DFT results

ordered La<sub>3</sub>SbTe<sub>0.5</sub>Se<sub>1.5</sub> (C2/m, No. 12) by r2SCAN+rVV10 → states at the Fermi level per eV per atom of its element (Se 4p) 0.046
SO<sub>3</sub> (P2<sub>1</sub>/c, No. 14), electron transport by HSE06 with spin–orbit coupling → Seebeck coefficient at 300 K (doping 1e+18 per cm³) -458 μV/K, Seebeck coefficient at 300 K (doping 1e+19 per cm³) -264 μV/K, Seebeck coefficient at 300 K (doping 1e+20 per cm³) -100 μV/K
rock salt LaS (110) surface, terminated by half a layer of LaS, with LaS beneath by r2SCAN+rVV10 → surface energy 1.19 J/m²
ordered W<sub>0.5</sub>Mo<sub>0.5</sub> (001) surface (Cmmm, No. 65), W-terminated, with Mo beneath by r2SCAN → work function 4.87 eV
Yb<sub>2</sub>Ti(BO<sub>3</sub>)<sub>2</sub> (C2/m, No. 12) by r2SCAN+U → hole mass (along a) 32 m_e
Na2PtIr2S6 (C2/m) by r2SCAN with spin–orbit coupling → r2SCAN gap with the coupling 1.12 eV
CaNi<sub>2</sub>Cu<sub>10</sub> (Fmmm, No. 69) by r2SCAN → states at the Fermi level per eV per atom of its element (Ca 3d) 0.23, states at the Fermi level per eV per atom of its element (Ni 3d) 0.76, states at the Fermi level per eV per atom of its element (Cu 3d) 0.10
Cs<sub>2</sub>CeTm<sub>2</sub>S<sub>6</sub> (C2/m, No. 12) by r2SCAN+rVV10 → mean Bader basin volume (Cs) 37.1 Å³, mean Bader basin volume (Ce) 18.3 Å³, mean Bader basin volume (Tm) 14.5 Å³, mean Bader basin volume (S) 32.8 Å³